{"compound": "Pt₄GeSi₃", "space_group": "Pm, no. 6", "method": "r2SCAN+rVV10", "theoretical bandgap energy [eV]": 0.00}
{"compound": "rock-salt LaP", "system": "+0.75% uniaxial strain along [001]", "method": "r²SCAN", "remark": "doubtful: the gap is so narrow that the bands may be crossed or inverted", "theoretical bandgap energy [eV]": 0.11}
{"compound": "layered LiRhO₂", "method": "PW91", "theoretical bandgap energy [eV]": 1.35}
{"compound": "Ba₂AlTaO₆", "space_group": "P4/mmm, no. 123", "system": "+1.8% shear strain between [100] and [001]", "method": "GGA-PBEsol", "theoretical bandgap energy [eV]": 0.84}
{"compound": "CaGe₂", "space_group": "R3̄m, no. 166", "system": "on the lattice of CaSi2", "method": "rev-vdW-DF2", "theoretical bandgap energy [eV]": 0.00}
{"compound": "Sm₃SbO₇", "space_group": "Amm2, no. 38", "method": "r2SCANh", "remark": "4f levels left out", "theoretical bandgap energy [eV]": 4.75}
{"compound": "Mg₃PbS₄", "space_group": "Pm3̄m, no. 221", "method": "HSE", "theoretical bandgap energy [eV]": 0.00}
{"compound": "CsCdIn₂", "space_group": "Cmcm, no. 63", "method": "r2SCAN+rVV10", "theoretical bandgap energy [eV]": 0.00}
{"compound": "c-BP", "method": "GW (G0W0@PBE)", "theoretical bandgap energy [eV]": 1.92, "experiment": "band gap 2.0 eV (298 K)"}
{"compound": "Sb₂O₃", "space_group": "R32, no. 155", "method": "HSE", "theoretical bandgap energy [eV]": 3.50, "experiment": "Sb2O3 (senarmontite, Fd-3m): band gap 4.2 eV"}
{"compound": "YRu2Si2", "space_group": "I4/mmm", "system": "on the lattice of LaRu2Si2", "method": "r²SCAN", "theoretical bandgap energy [eV]": 0.00}
{"compound": "Li₂HfI₆", "space_group": "R3, no. 146", "method": "HSE", "theoretical bandgap energy [eV]": 3.01}
{"compound": "Ce2NTe", "space_group": "R-3m", "method": "r²SCAN", "theoretical bandgap energy [eV]": 0.00}
{"compound": "Ag₂CuSn", "space_group": "I4̄m2, no. 119", "method": "GGA-PBEsol", "theoretical bandgap energy [eV]": 0.00}
{"compound": "InIr₃S₆", "space_group": "Pc, no. 7", "system": "start: r²SCAN", "method": "GW (G0W0@r2SCAN)", "theoretical bandgap energy [eV]": 1.52}
{"compound": "SrGa₂", "space_group": "P6/mmm, no. 191", "method": "optB88-vdW", "theoretical bandgap energy [eV]": 0.00}